tetragonal PbZr2GeO8 (space group I-42m); DFT (r2SCAN); static relative permittivity: 23
2H-ZnS, uniaxially strained by +1% along [0001]; DFT (PBE); static relative permittivity: 9; vs measured: unstrained ZnS (sphalerite, F-43m): static permittivity = 8.3 (mineral)